DFT results

crystal, symmetry, functional, remark, result
Ba2PbSn2S5, P-1, r²SCAN+rVV10, -, cell volume (Z = 2) 551.2 Å³
Cu₄MnFe₃In₈O₂₀, Pmm2, r²SCAN+U, -, volume of the unit cell 456.5 Å³; number of atoms in the cell 36
AlB₂N₂P, I-4m2, r²SCAN+rVV10, -, cell volume 111.9 Å³; number of formula units Z 2
LaMg₂AsS₅, P2₁, r²SCAN+rVV10, -, volume of the conventional unit cell 772.2 Å³; number of atoms in the cell 36
Fe5BSi2, I4/mcm, r2SCAN, -, cell volume 335.5 Å³; number of atoms in the cell 32; volume per atom 10.49 Å³
GaAlNP, P3m1, LAK, -, cell volume (Z = 1) 63.38 Å³
FeSb, P63/mmc, PBE, not the ground state, cell volume 70.24 Å³; number of atoms in the cell 4
Pb₃CdSnTe₅, R3m, PBEsol, -, cell volume (hexagonal axes) 946.9 Å³; number of atoms in the cell 30
ScHfTi2C4, P2/m, r2SCAN, -, unit cell volume 90.46 Å³; number of atoms in the cell 8
Sr₃In₈Pb₂Te₃, P4/mmm, r²SCAN+rVV10, -, unit-cell volume (Z = 1) 501.3 Å³; volume per atom 31.33 Å³
cubic strontium molybdenum trioxide, Pm-3m, PBEsol, -, unit cell volume (Z = 1) 61.68 Å³
Hf₄ZnSnN₂, P-6m2, PBEsol, -, volume of the conventional unit cell 126.1 Å³; number of atoms in the cell 8
PbHf2W2S6, P4/mmm, PBEsol, -, cell volume 211.1 Å³; number of formula units Z 1
Cd₅ZnTeS₃Se₂, Cm, PET-OMat-S (machine-learned potential), -, unit cell volume 667.5 Å³; number of formula units Z 2
GaAl₃O₆, R-3, PBE, -, unit cell volume (hexagonal axes) 542.2 Å³; number of formula units Z 6
Ba₂OTe, P4/nmm, HSEsol, -, volume of the unit cell (8 atoms) 285.7 Å³